Calculated properties

We ran DFT (r2SCAN) on europium-151 Mössbauer spectra of triclinic Eu2As6O11 [P1, #1] and found that its mean isomer shift against EuF3 is -13.3 mm/s.